First-principles data

[PBEsol+DMFT] Ta₃Ti₂W (space group Cmmm): Sommerfeld constant = 19.086 mJ/(mol K²)
[PBEsol+DMFT] Ti₅Co (space group P6₃/mmc), (101̄0)-oriented surface, 4.7 Å film: Sommerfeld constant = 32.844 mJ/(mol K²)
[PBEsol+DMFT] TiCoPdIn (space group P4/nmm): Sommerfeld constant = 16.128 mJ/(mol K²)
[PBEsol+DMFT] TiV₂Ta₃Ge₃ (space group Amm2): Sommerfeld constant = 47.610 mJ/(mol K²)
[PBEsol+DMFT] BaCo2Ge (space group P63/mmc), at 1.5 GPa: Sommerfeld constant = 19.004 mJ/(mol K²)
[PBEsol+DMFT] Hf3Ru6InGa2 (space group Immm): Sommerfeld constant = 31.21 mJ/(mol K²)
[PBEsol+DMFT] VCoAs (space group P4/nmm): Sommerfeld constant = 11.784 mJ/(mol K²)
[PBEsol+DMFT] Hf₂PdP (space group Cmcm): Sommerfeld constant = 6.540 mJ/(mol K²)
[PBEsol+DMFT] Co₆Ge₅Al (space group Cmmm): Sommerfeld constant = 66.88 mJ/(mol K²)
[PBEsol+DMFT] MoVTe₄ (space group P6̄m2), -4.5% uniaxial strain along [1-100], other dimensions held: Sommerfeld constant = 18.870 mJ/(mol K²)
[PBEsol+DMFT] CoPtNi₂Al₄ (space group P4mm), (110)-oriented surface, 4.1 Å film: Sommerfeld constant = 52.888 mJ/(mol K²)
[PBEsol+DMFT] TaW₂Mo₅ (space group I4/mmm): Sommerfeld constant = 9.520 mJ/(mol K²)